DFT results

SrAg$_2$GeF$_8$ in P2/m, monoclinic, (0 0 1) slab, top layer F, then 2 Ag, from the bulk band edges; r²SCAN; surface ionization potential (IP) 5.2 eV